{"compound": "CaScAu2", "space_group": "P4/mmm", "method": "r²SCAN", "ratio of absorption cross-section to particle volume for a small sphere suspended in water at wavelengths of 400 to 700 nm [μm²/μm³]": 30, "ratio of absorption cross-section to particle volume for a small sphere suspended in water at wavelengths of 700 to 1350 nm [μm²/μm³]": 7.4}